Computed values

| Formula | Space group | Functional | Result |
|---|---|---|---|
| MnAl2AsO8 | Cmmm | r²SCAN+U | Mn 3d PDOS per atom integrated over occupied states 4.7; normalized first moment of the occupied Mn 3d projected density of states about EF -4.07 eV; Al 3p PDOS per atom integrated over occupied states 0.6; normalized first moment of the occupied Al 3p projected density of states about EF -4.19 eV; As 4s PDOS per atom integrated over occupied states 0.7; normalized first moment of the occupied As 4s projected density of states about EF -9.79 eV |
| NaNi(SO4)2 | P-3, no. 147 | HSE06 | calculated bandgap energy 1.15 eV |